{"compound": "cubic TaMnIrAl", "space_group": "F-43m, No. 216", "method": "r2SCAN", "cell volume [Å³]": 224.5, "number of formula units Z": 4, "volume per atom [Å³]": 14.03}
{"compound": "ZrIr4Ga3", "space_group": "P4/mmm", "method": "r2SCAN", "cell volume (8 atoms) [Å³]": 118.6}
{"compound": "monoclinic ScAlO3", "space_group": "P21/m, No. 11", "method": "r2SCAN", "cell volume (Z = 2) [Å³]": 118.4}
{"compound": "trigonal In6As5N", "space_group": "P31m, No. 157", "method": "MACE-MPA-0 (machine-learned potential)", "cell volume [Å³]": 320.5, "number of formula units Z": 1}
{"compound": "monoclinic MgH2TeO5", "space_group": "C2/c, No. 15", "method": "PBEsol", "cell volume [Å³]": 425.3, "number of formula units Z": 4}
{"compound": "hexagonal Au2In", "space_group": "P63/mmc, No. 194", "method": "r2SCAN", "cell volume (Z = 2) [Å³]": 114.7}
{"compound": "KNaCdO2", "space_group": "C2/m", "method": "PBEsol", "cell volume [Å³]": 340.5, "number of atoms in the cell": 20, "volume per atom [Å³]": 17.02}
{"compound": "tetragonal Li2YSbO", "space_group": "P4/mmm, No. 123", "method": "r2SCAN", "cell volume (Z = 1) [Å³]": 85.65}
{"compound": "tetragonal Hf4CuAg3Ge8", "space_group": "I-42m, No. 121", "method": "PBEsol", "cell volume [Å³]": 543.3, "number of atoms in the cell": 32, "volume per atom [Å³]": 16.98}
{"compound": "monoclinic LaAs2", "space_group": "Cc, No. 9", "method": "r²SCAN+rVV10", "cell volume [Å³]": 1209, "number of atoms in the cell": 48, "volume per atom [Å³]": 25.18}
{"compound": "h-WO3", "space_group": "P6/mmm, No. 191", "method": "SOGGA", "cell volume (12 atoms) [Å³]": 180.3}
{"compound": "trigonal Cd4Ta2O9", "space_group": "P-3c1, No. 165", "method": "r2SCAN", "cell volume (Z = 2) [Å³]": 390.6}
{"compound": "cubic CrAl4", "space_group": "Im-3m, No. 229", "method": "HSE06", "cell volume [Å³]": 178.5, "number of atoms in the cell": 10}
{"compound": "KBaZn2As2", "space_group": "P63/mmc", "method": "r2SCAN", "cell volume (12 atoms) [Å³]": 317.3, "volume per atom [Å³]": 26.44}
{"compound": "orthorhombic NiFe", "space_group": "Cmmm, No. 65", "method": "MEAM (force field)", "cell volume (12 atoms) [Å³]": 138.2}
{"compound": "hexagonal Hf2ReCo3", "space_group": "P63/mmc, No. 194", "method": "r2SCAN", "cell volume [Å³]": 173.4, "number of atoms in the cell": 12}
{"compound": "SnSiC", "space_group": "P-3m1", "method": "SevenNet-0 (machine-learned potential)", "cell volume (Z = 2) [Å³]": 121.7}
{"compound": "zinc-blende SiGe", "method": "PET-OMAD-S (machine-learned potential)", "cell volume [Å³]": 169.6, "number of atoms in the cell": 8}
{"compound": "hexagonal W2MoSe4Te2", "space_group": "P-6m2, No. 187", "method": "rev-vdW-DF2", "cell volume (9 atoms) [Å³]": 205.0, "volume per atom [Å³]": 22.77}
{"compound": "orthorhombic TaGa", "space_group": "Cmcm, No. 63", "method": "BEEF-vdW", "cell volume (Z = 4) [Å³]": 132.8}
{"compound": "monoclinic LiMg14Ni4TcO20", "space_group": "P21/m, No. 11", "method": "r²SCAN+U", "cell volume [Å³]": 743.2, "number of formula units Z": 2}
{"compound": "hexagonal Pb2Bi", "space_group": "P63/mmc, No. 194", "method": "PBEsol", "cell volume [Å³]": 182.8, "number of atoms in the cell": 6}
{"compound": "monoclinic CdZn3S3Te", "space_group": "Cm, No. 8", "method": "HSE06", "cell volume [Å³]": 374.6, "number of atoms in the cell": 16}
{"compound": "BaSrAuP", "space_group": "F-43m", "method": "LDA", "cell volume [Å³]": 425.4, "number of atoms in the cell": 16}